When La$_{2}$AuZn$_{2}$ in C2/m is calculated with r2SCAN, the states at Fermi level with spin-orbit coupling is 0.72 per eV per atom.

We ran r2SCAN on Ti$_{2}$Rh$_{9}$Sn in P4/mmm and found that its states at Fermi level with spin-orbit coupling is 0.79 per eV per atom.

We ran r2SCAN on BiPdSbO6 in P-31c and found that its nearest neighbours (Sb–O) is 1.99 Å, its nearest neighbours (Pd–O) is 2.00 Å and its nearest neighbours (Bi–O) is 2.37 Å.

When HfZr2Pt4Ge4 in Immm (at 2 GPa) is calculated with PBEsol, the computed band gap is 0.0 eV.

We ran MACE-MPA-0 (machine-learned potential) on CuAg$_{2}$SbTe$_{4}$ in Cmmm and found that its bulk modulus is 51 GPa.

When Sc$_{2}$AgSi$_{2}$ in P4/mbm is calculated with r2SCAN+rVV10, the shear modulus is 69 GPa and the Young's modulus is 171 GPa.

When Mn$_{2}$SbN in P$\bar{6}$m2 is calculated with BLYP (remark: not the ground state), the magnetic moment is 1.5 μB per atom.

We ran r2SCAN on CdIn4P4S in R3m and found that its powder d is 56.3 pm/V, its largest d with pump and harmonic polarised alike is 78.3 pm/V and its Miller ratio is 0.120 pm/V.

Measurements on Ba(OH)2 (P21/c) find a density of 4.495 g/cm³ (monoclinic). When beta-Ba(OH)$_{2}$ is calculated with r2SCAN, the energy above hull is 0.0 meV/atom, the cohesive energy is 4.42 eV/atom and the density is 4.58 g/cm³.

We ran r2SCAN on KLiCrSe$_{3}$ in P2$_{1}$/m and found that its volume is 23 Å³ per atom.

We ran r2SCAN+rVV10 on Ca2PdAl in R3m and found that its quadrupole coupling size (Al) is 11.0 MHz and its highest NQR line (Al) is 3.30 MHz.

When a (213) slab of Fe$_{2}$AlGe in I4/mmm is calculated with r2SCAN, the surface energy is 1.1 J/m².

When BiSnBS4 in P21 is calculated with r2SCAN+rVV10, the highest phonon frequency is 899 cm-1, the highest longitudinal phonon frequency at gamma is 899 cm-1, the mean phonon frequency is 251 cm-1, the Debye temperature of the mean phonon frequency is 481 K, the widest phonon gap is 392 cm-1 and the zero point energy is 46.7 meV/atom.

We ran r2SCAN on a (110) slab of Ba$_{3}$Bi$_{4}$O$_{12}$ in Im$\bar{3}$m (terminated by BaBi$_{2}$O$_{2}$ over 4 O and, on the other side, terminated by 4 O over O) and found that its mean surface energy is 1.24 J/m² and its mean tensile surface stress averaged over directions is -0.1 N/m.

We ran HSE06 on NaSmS$_{2}$ in R$\bar{3}$m and found that its electronic permittivity is 4.73, its refractive index is 2.18, its birefringence is 0.255, its reflectance below the gap is 0.137 and its electronic polarisability is 12.6 Å³ per formula unit.

When Cd$_{2}$HfZn$_{3}$ in P4/mmm is calculated with HSE06, the lowest optical phonon at the zone centre (negative if imaginary) is 59.06 cm⁻¹.

When a V$_\text{B}$ center in Sr$_{3}$B$_{6}$O$_{11}$F$_{2}$ in P2$_{1}$ (Wyckoff position 2a (0.1, 0.86, 0.94)) is calculated with r2SCAN with HSE06 band edges, the transition level above valence band (+2/+1) is 0.92 eV, the transition level below conduction band (+2/+1) is 6.32 eV, the transition level above valence band (+1/0) is 2.11 eV, the transition level below conduction band (+1/0) is 5.13 eV, the transition level above valence band (-2/-3) is 2.95 eV and the transition level below conduction band (-2/-3) is 4.29 eV.

We ran HSE06 on InSbS$_{4}$ in I$\bar{4}$ and found that its computed least direct gap is 2.92 eV.

We ran r2SCAN+SOC on Sr3ReH7 in P63/mmc and found that its valence spin splitting is 0.00 meV, its valence spin splitting coefficient α is 0.00 eV Å, its conduction spin splitting is 0.00 meV and its conduction spin splitting coefficient α is 0.00 eV Å.

We ran r2SCAN+rVV10 on C11H17CoNO7S2 in C2/c, #15 and found that its volume is 10 Å³ per atom.

We ran r2SCAN+rVV10 with HSE06 band edges on PtTeS on SnS2 and found that its electron barrier from the lower sheet into the upper is -0.301 eV.

When CdIn$_{2}$SiAs$_{4}$ in I$\bar{4}$2m (600 K) is calculated with r2SCAN+rVV10, the frequency below which heat is carried in 100 nm grains (50%) is 43 cm-1 and the frequency below which heat is carried in 100 nm grains (90%) is 106 cm-1.

We ran r2SCAN+U on Cu$_{2}$NiV$_{3}$(PO$_{4}$)$_{6}$ in P1 and found that its electrons per atom (filled shells, P 3p) is 1.0, its band centre from the valence band top (filled shells, P 3p) is -6.19 eV, its electrons per atom (filled shells, O 2p) is 5.0 and its band centre from the valence band top (filled shells, O 2p) is -4.03 eV.

We ran LDA on ordered Mg$_{0.25}$Zn$_{0.75}$Te in P$\bar{4}$3m and found that its volume is 29 Å³ per atom.

When ZnGeO$_{3}$ in Amm2 is calculated with HSE06, the lattice constant a is 3.011 Å, the lattice constant b is 5.577 Å, the lattice constant c is 8.565 Å, the density is 4.294 g/cm³ and the mean distance to the nearest neighbour is 1.795 Å.

We ran derived from HSE06, and from the study of self-trapping (r2SCAN, with the carrier's self-interaction removed), with any spin-orbit correction on scheelite-type SrMoO4 in I41/a and found that its computed band gap, with any spin-orbit shift, less the depth of the self-trapped electron's level is 3.48 eV.

We ran r2SCAN+U on AcFeHfO$_{5}$ in C2/c and found that its field gradient Vzz (Fe) is 3.45 ×10²¹ V/m², its field gradient's asymmetry (Fe) is 0.40, its field gradient Vzz (Ac) is 61.0 ×10²¹ V/m², its field gradient's asymmetry (Ac) is 0.16, its field gradient Vzz (Hf) is -27.7 ×10²¹ V/m² and its field gradient's asymmetry (Hf) is 0.36.

We ran r2SCAN+SOC on p-type carriers in Y(SeO$_{4}$)F in C2/m (remark: The holes are so heavy that they may hop rather than move in bands, which the calculation assumes) and found that its Seebeck coefficient at 900 K (doping 1e+18 per cm³) is 863 μV/K, its Seebeck coefficient at 900 K (doping 1e+19 per cm³) is 664 μV/K, its Seebeck coefficient at 900 K (doping 1e+20 per cm³) is 466 μV/K and its Seebeck coefficient at 900 K (doping 1e+21 per cm³) is 268 μV/K.

When Ag$_{6}$Au$_{5}$Bi in Cmmm is calculated with r2SCAN, the states at the Fermi level per eV per atom of its element (Ag 4d) is 0.046, the states at the Fermi level per eV per atom of its element (Au 5d) is 0.074, the states at the Fermi level per eV per atom of its element (Bi 6s) is 0.033 and the states at the Fermi level per eV per atom of its element (Bi 6p) is 0.67.

We ran r2SCAN+U on FrFeCr$_{2}$O$_{8}$ in P$\bar{3}$ and found that its electron mass (in the ab plane) is 2.0 m_e.

We ran r2SCAN+rVV10 on Rb3La2PrTe6 in C2/m (remark: 4f levels left out) and found that its energy above hull is 0.0 meV/atom and its density is 4.97 g/cm³.

When ZrV3C in Pnma is calculated with r2SCAN, the mean interband ε2 from 800 to 2500 nm is 41.